CdInGe [F-43m] by PET-OMAD-S (machine-learned potential) -> unit cell volume (12 atoms) 294.8 Å³
Cu-Zn compound Cu4Zn5 [I4/mmm, No. 139] by DFT-PBEsol -> volume of the unit cell 225.6 Å³, number of formula units Z 2, volume per atom 12.53 Å³
gold phosphide (Au2P3) [C2/m, No. 12] by r2SCAN+rVV10 -> volume of the conventional unit cell 378.6 Å³, number of atoms in the cell 20
lithium vanadium oxide (Li2VO2) [P-3m1, No. 164] by r2SCAN+U -> unit-cell volume 43.65 Å³, number of atoms in the cell 5
SrCa2Ga9 [R-3m] by DFT (LDA) -> conventional cell volume (hexagonal axes) 697.0 Å³, number of atoms in the cell 36, volume per atom 19.36 Å³
copper gold tin selenide (CuAuSn2Se4) [Fmm2, No. 42] by r2SCAN+rVV10 -> volume of the unit cell (Z = 4) 783.4 Å³, volume per atom 24.48 Å³
SnGe2Si2 [Imm2] by PET-OMAD-S (machine-learned potential) -> cell volume 474.0 Å³, number of formula units Z 4
Mg-Y-Al compound MgYAl [P-62m, No. 189] by r2SCAN+SOC -> conventional cell volume 213.5 Å³, number of atoms in the cell 9
Ti-Au compound TiAu3 [Fmmm, No. 69] by EAM (force field) (remark: doubtful: it relaxed to a cell whose proportions differ from the given one's by over 8%) -> volume of the unit cell 280.2 Å³, number of atoms in the cell 16, volume per atom 17.51 Å³
Y8AlSi2O16(AsO4) [P1] by DFT (r2SCAN) -> unit-cell volume 439.0 Å³, number of atoms in the cell 32
GaAl2As2Bi [P3m1, No. 156] by DFT (r2SCAN) -> volume of the conventional unit cell (6 atoms) 154.5 Å³
plutonium antimonide (PuSb3) [C2/m, No. 12] by DFT (r2SCAN) -> conventional cell volume (Z = 4) 435.4 Å³, volume per atom 27.21 Å³
gamma-tungsten trioxide by r2SCAN+rVV10 -> unit-cell volume (Z = 8) 410.6 Å³
titanium aluminide [I4_1/amd, No. 141] by DFT-PBEsol -> cell volume V (Z = 4) 127.6 Å³, volume per atom 15.95 Å³
titanium nickel arsenide (TiNi2As2) [P-3m1, No. 164] by r2SCAN+rVV10 -> conventional cell volume 73.97 Å³, number of formula units Z 1
TaNb3P4 [C2] by PET-OMAD-S (machine-learned potential) -> conventional cell volume 248.6 Å³, number of formula units Z 2